Simulation summary

compound & space group & system & functional & volume [A^3/atom] \\
\hline
V$_{2}$Ni & Fmmm, No. 69 & +2% isotropic strain within the (010) plane & r²SCAN & 12.3 \\